First-principles data

## cubic Ca3VO4 [Pm-3m]
r2SCAN meta-GGA results
cell volume: 101.9 Å³
number of formula units Z: 1

## tetragonal CaTi2Bi2O [P4/mmm]
r2SCAN meta-GGA results
cell volume: 133.9 Å³
number of atoms in the cell: 6

## orthorhombic NaPdCd2 [Cmcm]
r2SCAN meta-GGA results
cell volume (Z = 4): 343.0 Å³

## ZrHfO4 [P21/m]
DFT (PBEsol) results
cell volume: 137.9 Å³
number of formula units Z: 2

## tetragonal Y2ScCu3 [P4/mmm]
DFT (PBEsol) results
cell volume: 113.2 Å³
number of atoms in the cell: 6
volume per atom: 18.87 Å³

## H4GeNCl3 [R3]
rev-vdW-DF2 results
remark: doubtful: it relaxed to a cell whose proportions differ from the given one's by over 8%
cell volume (hexagonal axes, Z = 3): 457.7 Å³

## tetragonal Nb4MoNi [P4/mmm]
HSEsol results
cell volume (6 atoms): 94.98 Å³

## tetragonal PdAg4Zn4 [I4/mmm]
r2SCAN+D3(BJ)-ATM+SOC results
cell volume (18 atoms): 274.8 Å³
volume per atom: 15.27 Å³

## HfNbMn2 [P4/mmm]
DFT (PBEsol) results
cell volume (4 atoms): 57.93 Å³

## Ag4Br2I5Cl [Cm]
rVV10 results
cell volume: 764.5 Å³
number of formula units Z: 2

## hexagonal Laves phase YOs2
r2SCAN+D3 results
cell volume (12 atoms): 212.3 Å³
volume per atom: 17.69 Å³

## Fe5AgSe2 [Amm2]
r2SCAN+rVV10 results
cell volume: 539.5 Å³
number of formula units Z: 4